First-principles data

Hg9Al2Ge4F24 (space group P-3), (10-11) surface
functional: r2SCAN+rVV10
WF: 5.48 eV

SrCa8Rh2 (space group C2/m)
functional: DFT-r2SCAN
principal component of the electric field gradient at the strontium site: 1.43 ×10²¹ V/m²
asymmetry parameter of the electric field gradient at Sr: 0.47
unsigned quadrupole coupling constant (QCC) of Sr: 10.5 MHz
position of the highest-frequency peak in the strontium NQR spectrum: 1.72 MHz
principal component of the electric field gradient at the rhodium site: 2.83 ×10²¹ V/m²
asymmetry parameter of the electric field gradient at Rh: 0.58

V2Ru (space group Cmcm)
functional: DFT-r2SCAN
V 3d orbital occupancy per atom: 3.9
occupied V 3d band centre relative to E_F: -2.19 eV
Ru 4d orbital occupancy per atom: 7.3
occupied Ru 4d band centre relative to E_F: -3.52 eV

Na3LiZr2O6 (space group C2/m)
functional: r2SCAN shifted to the HSE06 gap
refractive index n (λ → ∞): 1.83
high-frequency dielectric constant: 3.36
refractive index at 589 nm: 1.86
birefringence in the long-wavelength limit: 0.080
birefringence at 589 nm: 0.086
Abbe number V_d: 41

Ba8Pb2Sn3Sb3O24 (space group Pm-3m), wavelength: 555, thickness: 200
functional: DFT-r2SCAN
a*: 1
CIE b*: 6
C*_ab: 6
fraction of incident solar radiation absorbed by a flat surface: 84 %
visible light transmission (VLT) at 200 nm film thickness: 5 %
spectral width of the hyperbolic region: 0.00 eV

Hf2ZnN, (11-20) film, about 10 Å thick (on the ordered crystal's own axes), with Mn for the outermost Zn
functional: DFT-HSE06
computed VBM–CBM gap: 0.00 eV

ZrPd6Ag (space group P4/mmm)
functional: DFT-r2SCAN
C_abs/V of a small sphere in water (400–700 nm): 10 μm²/μm³
C_abs/V of a small sphere in water (700–1350 nm): 5.6 μm²/μm³

KBeAs(0001) surface (space group P6_3/mmc)
functional: r2SCAN+rVV10
remark: may be polar
surface energy γ: 1.14 J/m²

MnAl3Ge (space group Cmcm)
functional: DFT-r2SCAN
density ρ: 4.36 g/cm3
decomposition energy ΔE_d (compound minus competing phases): 119 meV per atom
atomization energy per atom: 3.64 eV per atom
total DOS at the Fermi energy: 0.43 per eV per atom

O1-NiO2 (space group P-3m1), +2.4% shear strain between [1-100] and [0001]
functional: MACE-MPA-0+D3(BJ) (machine-learned potential)
remark: doubtful: it relaxed to a cell whose proportions differ from the given one's by over 8%
energy relative to the unstrained structure: 1.056 meV per atom
shear component of the stress tensor: 1.190 GPa

CuAlSeTe (space group Cc), Cl_Te, 1 in 8
functional: DFT-r2SCAN
a: 8.267 Å
unit-cell edge length b: 8.265 Å
c-axis lattice parameter: 7.041 Å
average nearest-neighbor distance at the 4-coordinate dopant site: 2.917 Å
relative change in mean atomic volume: 0.517 %

CaMgGe (space group Pnma), p-type conduction
functional: r2SCAN with spin–orbit coupling
remark: The undoped crystal's own electrons and holes change the coefficient by 10 μV/K or more up to 10¹⁸ per cm³ at 300 K, up to 10¹⁹ at 600 K and up to 10²⁰ at 900 K, and the second set's often at heavier doping and lower temperature too. Those values, of which some even have their sign reversed, hang on the gap, and on giving electrons and holes the same relaxation time. r2SCAN usually makes a gap too narrow. HSE06 gives these bands a gap of 0.27 eV
peak thermoelectric power factor per relaxation time at room temperature: 4.6 ×10¹⁰ W/(m K² s)
peak thermoelectric power factor per relaxation time at 600 K: 17 ×10¹⁰ W/(m K² s)
peak thermoelectric power factor per relaxation time at 900 K: 32 ×10¹⁰ W/(m K² s)

ScZrS2 (space group R3m)
functional: DFT-r2SCAN
principal component of the electric field gradient at the scandium site: -1.54 ×10²¹ V/m²
asymmetry parameter of the electric field gradient at Sc: 0.00
unsigned quadrupole coupling constant (QCC) of Sc: 8.18 MHz
position of the highest-frequency peak in the scandium NQR spectrum: 1.75 MHz
principal component of the electric field gradient at the zirconium site: 0.83 ×10²¹ V/m²
asymmetry parameter of the electric field gradient at Zr: 0.00

Tl4TeBr2 (space group I-42d)
functional: DFT-HSE06
computed min. direct gap: 1.65 eV
computed band-gap energy (incl. SOC): 1.20 eV
computed smallest same-k valence-to-conduction gap with SOC: 1.38 eV

Bi2GeS (space group I-42d)
functional: DFT-r2SCAN
min. optical phonon freq. at Γ (imag. as negative): -93.77 cm⁻¹

Mg4ZnO5 (space group I4/m)
functional: DFT (LDA)
computed VBM–CBM gap: 3.35 eV

MgZnS2 (space group P-4m2)
functional: HSEsol
static dielectric constant κ: 7.3

In0.6875Ga0.3125As0.875Sb0.125/AlxGa1−xSb (x = 0.25) heterojunction, strained to InAs (001)
functional: HSE06 with spin–orbit coupling
CBM of Al0.25Ga0.75Sb relative to In0.6875Ga0.3125As0.875Sb0.125: 1.059 eV
computed bandgap of Al0.25Ga0.75Sb: 0.898 eV

Li2CaO (space group P4/nmm)
functional: DFT-r2SCAN
atomic volume: 17.3 Å³/atom

film of niobium carbide on AlGaAs2(001)
functional: r2SCAN with HSE06 band edges
remark: this method failed a lab check: a barrier's change between two contacts on one III–V crystal; this method failed a lab check: a barrier's change between two nitrides or other such compounds on Si or Ge
electron barrier height: 0.68 eV
hole barrier height: 1.06 eV

KS3 (space group P21/c)
functional: r2SCAN+rVV10
Bader partial charge averaged over K sites: 0.83 e
Bader partial charge averaged over S sites: -0.28 e

Mn5Ti3O16 (space group Cm)
functional: r2SCAN+U
elastic stiffness C46: 4.3 GPa

Na2Ga2S3Se (space group C2)
functional: HISS
S-wave velocity of the polycrystalline material: 2.178 km/s
Debye temperature derived from elastic moduli: 253.7 K

Cd2Zn3S2Se3 (space group Imm2), S_Se^{×} (next to 4 Zn), 30-atom cell, from the pure elements
functional: r2SCAN+D3(BJ)-ATM+SOC
remark: doubtful: it includes the strain energy of another functional's geometry
formation energy: -0.29 eV

Mg2Rh5ZnB2 (space group P4/mbm), Cd_Mg, 1 in 8
functional: AM05
average DOS within approximately ±0.4 eV of the Fermi level: 0.356 states/eV per atom

SrZr(PO4)2 (space group P-1)
functional: DFT-r2SCAN
static dielectric constant κ: 9.9

RuSb4 (space group C2221)
functional: r2SCAN+D3(BJ)
harmonic mean of the directional hole effective masses: 0.741 m0

Hf2NbCN2 (space group I4mm), (110) surface, 9.0 Å film
functional: DFT-r2SCAN
WF: 2.68 eV

C7H14NNaO9P2 (space group P-1)
functional: r2SCAN+rVV10
C 2p orbital occupancy per atom: 2.9
centroid of the occupied C 2p PDOS (E_VBM = 0): -4.77 eV
P 3p orbital occupancy per atom: 1.4
centroid of the occupied P 3p PDOS (E_VBM = 0): -5.01 eV
O 2p orbital occupancy per atom: 5.0
centroid of the occupied O 2p PDOS (E_VBM = 0): -2.81 eV

La2GaSn8 (space group P4/mmm)
functional: DFT-r2SCAN
imaginary part of the interband dielectric function at 0.5 eV: 134
imaginary part of the interband dielectric function at 0.75 eV: 90
imaginary part of the interband dielectric function at 1 eV: 59
imaginary part of the interband dielectric function at 1.25 eV: 41
imaginary part of the interband dielectric function at 1.5 eV: 34
imaginary part of the interband dielectric function at 2 eV: 27

RuAgF6 (space group R-3), +2.4% uniaxial strain along [0001]
functional: DFT-HSE06
maximum local spin moment: 2.270 μB
stress along the uniaxial loading direction (positive for tension): 0.244 GPa

Ba2Sr3Ge3Si4 (space group P-62m)
functional: DFT-r2SCAN
shear elastic modulus: 31.5 GPa
Young's modulus E: 77.3 GPa
Poisson's ratio ν: 0.23
density ρ: 4.42 g/cm3
K: 47.3 GPa
universal anisotropy index A^U: 0.03